When Pt5SnGe in P4/mmm is calculated with r2SCAN, the energy above the convex hull is 0.0 meV per atom, the cohesion energy is 5.50 eV per atom, the total density of states (TDOS) at EF is 0.12 per eV per atom, the band-structure Sommerfeld coefficient γ_band is 2.03 mJ/(mol K²), the density is 16.91 g/cc and the formation energy per atom including spin-orbit coupling is -0.373 eV per atom.